According to PET-OMat-S (machine-learned potential), ordered Hf₀.₂₅Zr₀.₇₅N [#187] has a unit-cell volume (16 atoms) of 192.7 Å³ and a volume per atom of 12.04 Å³.